Formula & Symmetry & Case & Theory & Remark & Result \\
\hline
Fe1 Nb1 Si1 & Pnma & double counting: fixed, bands: pbesol, kelvin: 600 & PBEsol+DMFT at 600 K with a fixed double counting, paramagnetic & - & gap in the paramagnetic DMFT spectral function 0.0 eV; DMFT mass enhancement 1.30; Sommerfeld coefficient γ per formula unit from DMFT 8.2 mJ/(mol K²); DMFT long-time local moment along one axis in the paramagnetic state, maximum over sites 0.30 μB; maximum root-mean-square z component of the instantaneous local moment in DMFT 1.73 μB \\
Be3 Mn1 & Pm$\bar{3}$m & double counting: fixed, bands: pbesol, kelvin: 600 & PBEsol+DMFT at 600 K with a fixed double counting, paramagnetic & - & gap in the paramagnetic DMFT spectral function 0.0 eV; DMFT mass enhancement 2.54; Sommerfeld coefficient γ per formula unit from DMFT 34.9 mJ/(mol K²); DMFT long-time local moment along one axis in the paramagnetic state, maximum over sites 0.89 μB; maximum root-mean-square z component of the instantaneous local moment in DMFT 1.92 μB \\
Al3 Co1 Er2 & P6$_{3}$/mmc & - & r²SCAN+DMFT at 600 K with a fixed double counting, paramagnetic & 4f levels left out & gap in the paramagnetic DMFT spectral function 0.0 eV; DMFT mass enhancement 1.18 \\
In1 Ni1 Pd6 & Fm$\bar{3}$m & double counting: fixed, kelvin: 600 & PBEsol+DMFT at 600 K with a fixed double counting, paramagnetic & - & gap in the paramagnetic DMFT spectral function 0.0 eV; DMFT long-time local moment along one axis in the paramagnetic state, maximum over sites 0.70 μB; maximum root-mean-square z component of the instantaneous local moment in DMFT 1.06 μB \\
Fe4 Ga1 S8 & F$\bar{4}$3m & j: 1.05, double counting: fixed, bands: pbesol, kelvin: 600 & PBEsol+DMFT at 600 K with J = 1.05 eV and a fixed double counting, paramagnetic & - & gap in the paramagnetic DMFT spectral function 0.0 eV; DMFT mass enhancement 1.50; Sommerfeld coefficient γ per formula unit from DMFT 36.2 mJ/(mol K²); DMFT long-time local moment along one axis in the paramagnetic state, maximum over sites 0.44 μB; maximum root-mean-square z component of the instantaneous local moment in DMFT 1.84 μB \\
Fe7 Mn1 & Im$\bar{3}$m & - & r²SCAN+DMFT at 600 K with a fixed double counting, paramagnetic & - & gap in the paramagnetic DMFT spectral function 0.0 eV; maximum root-mean-square z component of the instantaneous local moment in DMFT 2.97 μB; long-lived local magnetic moment (DMFT) 2.42 μB \\
Ni4 Pd1 & R$\bar{3}$m & double counting: following, bands: pbesol, kelvin: 600 & PBEsol+DMFT at 600 K, paramagnetic & - & gap in the paramagnetic DMFT spectral function 0.0 eV \\
C1 Ga1 Ta3 & Cmcm & - & PBEsol+DMFT at 600 K with a fixed double counting, paramagnetic & - & gap in the paramagnetic DMFT spectral function 0.0 eV; DMFT mass enhancement 1.07; Sommerfeld coefficient γ per formula unit from DMFT 5.4 mJ/(mol K²); maximum root-mean-square z component of the instantaneous local moment in DMFT 1.67 μB; DMFT long-time local moment along one axis in the paramagnetic state, maximum over sites 0.05 μB \\
Hf2 Mg4 N9 Ta1 V2 & C2/m & double counting: fixed, bands: pbesol, kelvin: 600 & PBEsol+DMFT at 600 K with a fixed double counting, paramagnetic & - & gap in the paramagnetic DMFT spectral function 0.0 eV; DMFT mass enhancement 2.46; Sommerfeld coefficient γ per formula unit from DMFT 33.2 mJ/(mol K²); DMFT long-time local moment along one axis in the paramagnetic state, maximum over sites 1.13 μB; maximum root-mean-square z component of the instantaneous local moment in DMFT 1.98 μB \\
Ti2MnCu & Fm-3m & double counting: fixed, bands: pbesol, kelvin: 600 & PBEsol+DMFT at 600 K with a fixed double counting, paramagnetic & - & gap in the paramagnetic DMFT spectral function 0.0 eV; DMFT mass enhancement 1.17; Sommerfeld coefficient γ per formula unit from DMFT 10.7 mJ/(mol K²); DMFT long-time local moment along one axis in the paramagnetic state, maximum over sites 0.17 μB; maximum root-mean-square z component of the instantaneous local moment in DMFT 1.86 μB \\
Ga1 Mn2 Ni3 & P6$_{3}$/mmc & double counting: fixed, bands: r2scan, kelvin: 600 & r²SCAN+DMFT at 600 K with a fixed double counting, paramagnetic & - & gap in the paramagnetic DMFT spectral function 0.0 eV; DMFT long-time local moment along one axis in the paramagnetic state, maximum over sites 3.67 μB; maximum root-mean-square z component of the instantaneous local moment in DMFT 3.81 μB \\
Be5 Co1 Ni4 & R$\bar{3}$m & double counting: fixed, bands: r2scan, kelvin: 600 & r²SCAN+DMFT at 600 K with a fixed double counting, paramagnetic & - & gap in the paramagnetic DMFT spectral function 0.0 eV; DMFT mass enhancement 1.22; Sommerfeld coefficient γ per formula unit from DMFT 5.2 mJ/(mol K²); DMFT long-time local moment along one axis in the paramagnetic state, maximum over sites 0.06 μB; maximum root-mean-square z component of the instantaneous local moment in DMFT 1.24 μB \\
Mn5SiC & Cmcm & - & r²SCAN+DMFT at 600 K with a fixed double counting, paramagnetic & - & gap in the paramagnetic DMFT spectral function 0.0 eV; maximum root-mean-square z component of the instantaneous local moment in DMFT 3.12 μB; DMFT long-time local moment along one axis in the paramagnetic state, maximum over sites 2.70 μB \\
Ca3YFe4Sn12 & Pm-3n & double counting: fixed, bands: pbesol, kelvin: 600 & PBEsol+DMFT at 600 K with a fixed double counting, paramagnetic & - & gap in the paramagnetic DMFT spectral function 0.0 eV; DMFT mass enhancement 1.84; Sommerfeld coefficient γ per formula unit from DMFT 65.8 mJ/(mol K²); DMFT long-time local moment along one axis in the paramagnetic state, maximum over sites 0.89 μB; maximum root-mean-square z component of the instantaneous local moment in DMFT 1.91 μB \\
Al1 C2 Cr2 V1 & P6$_{3}$/mmc & double counting: fixed, bands: r2scan, kelvin: 600 & r²SCAN+DMFT at 600 K with a fixed double counting, paramagnetic & - & gap in the paramagnetic DMFT spectral function 0.0 eV; DMFT long-time local moment along one axis in the paramagnetic state, maximum over sites 0.60 μB; maximum root-mean-square z component of the instantaneous local moment in DMFT 2.01 μB \\
TiMnSi & P-62m & double counting: fixed, bands: r2scan, kelvin: 600 & r²SCAN+DMFT at 600 K with a fixed double counting, paramagnetic & - & gap in the paramagnetic DMFT spectral function 0.0 eV; DMFT long-time local moment along one axis in the paramagnetic state, maximum over sites 0.79 μB; maximum root-mean-square z component of the instantaneous local moment in DMFT 2.10 μB \\
Al1 Au1 Ti1 & P6$_{3}$/mmc & - & r²SCAN+DMFT at 600 K with a fixed double counting, paramagnetic & - & gap in the paramagnetic DMFT spectral function 0.0 eV; DMFT mass enhancement 1.36; Sommerfeld coefficient γ per formula unit from DMFT 11.9 mJ/(mol K²); DMFT instantaneous local magnetic moment 1.674 μB; long-lived local magnetic moment (DMFT) 0.40 μB \\
Lu4Co4Tl3Ga & Pmm2 & double counting: fixed, kelvin: 600 & PBEsol+DMFT at 600 K with a fixed double counting, paramagnetic & - & gap in the paramagnetic DMFT spectral function 0.0 eV; DMFT mass enhancement 1.58; Sommerfeld coefficient γ per formula unit from DMFT 51.4 mJ/(mol K²); DMFT long-time local moment along one axis in the paramagnetic state, maximum over sites 0.61 μB; maximum root-mean-square z component of the instantaneous local moment in DMFT 1.52 μB \\